Calculated properties

- Mo5Ni4 (space group I4/mmm): rMS-RPBEl density of states within about 0.2 eV of the Fermi level 0.890 states/eV per atom
- tetragonal Hf2Pd2Sn (space group P4/mbm): DFT-r2SCAN states at the Fermi level per eV per atom of its element (Hf 5d) 0.62, states at the Fermi level per eV per atom of its element (Pd 4d) 0.14, states at the Fermi level per eV per atom of its element (Sn 5s) 0.025, states at the Fermi level per eV per atom of its element (Sn 5p) 0.19
- MgFeRh4Zn2 (space group P4/mmm): DFT-r2SCAN states at the Fermi level per eV per atom of its element (Fe 3d) 0.31, states at the Fermi level per eV per atom of its element (Rh 4d) 0.52, states at the Fermi level per eV per atom of its element (Zn 3d) 0.015
- ZrTi2Ni3PdAs4 (space group Pm): DFT-r2SCAN plasma frequency 1.10 eV, rms Fermi velocity 1.98 ×10⁵ m/s, resistivity times mean free path 86.6 ×10⁻¹⁶ Ω m², lowest plasma frequency 0.90 eV, highest plasma frequency 1.26 eV, resistivity times mean free path along best axis 70.5 ×10⁻¹⁶ Ω m²
- orthorhombic In3Ga11 (space group Immm): DFT-r2SCAN electrons per atom (filled shells, In 5s) 1.3, band centre from the Fermi level (filled shells, In 5s) -3.94 eV, electrons per atom (filled shells, In 5p) 1.3, band centre from the Fermi level (filled shells, In 5p) -4.35 eV, electrons per atom (filled shells, Ga 4s) 1.2, band centre from the Fermi level (filled shells, Ga 4s) -5.67 eV
- tetragonal Co2PtPd (space group P4/nmm): DFT-PBEsol bulk modulus 235 GPa
- tetragonal Tl2MnSnTe4 (space group I-42m): r2SCAN+rVV10 and PBEsol+U elastic constant (C11) 40.9 GPa, elastic constant (C12) 17.9 GPa, elastic constant (C13) 17.4 GPa, elastic constant (C33) 58.1 GPa, elastic constant (C44) 15.8 GPa, elastic constant (C66) 14.0 GPa
- melt-quenched amorphous Zr0.67Ta0.33Ox: r2SCAN+rVV10 (remark: a learned potential made the glass) density 6.44 g/cm³